{"compound": "Fe3Si2O8", "space_group": "P21/c", "method": "r2SCAN+U", "cell volume V (Z = 2) [Å³]": 286.3}
{"compound": "FMgS", "space_group": "C2/m", "method": "PBEsol+D3", "unit cell volume (Z = 4) [Å³]": 194.1, "volume per atom [Å³]": 16.17}
{"compound": "lanthanum zirconium oxide La4Zr3O12", "space_group": "P1", "method": "DFT-r2SCAN", "volume of the conventional unit cell (Z = 1) [Å³]": 279.1, "volume per atom [Å³]": 14.69}
{"compound": "B2 MgY", "space_group": "Pm-3m", "method": "AM05", "cell volume V (Z = 1) [Å³]": 53.49, "volume per atom [Å³]": 26.75}
{"compound": "GeNb3Ru3Si2", "space_group": "P-62m", "method": "N12", "unit cell volume [Å³]": 133.4, "number of formula units Z": 1}
{"compound": "LiSc2Si2", "space_group": "P4/mbm", "method": "DFT-PBE", "unit-cell volume [Å³]": 180.7, "number of formula units Z": 2}
{"compound": "cesium ruthenium bromide Cs2RuBr6", "space_group": "Fm-3m", "method": "DFT-r2SCAN", "unit cell volume [Å³]": 1243, "number of atoms in the cell": 36}
{"compound": "Sn2N2S", "space_group": "Immm", "method": "SevenNet-l3i5 (machine-learned potential)", "unit cell volume (Z = 2) [Å³]": 175.0}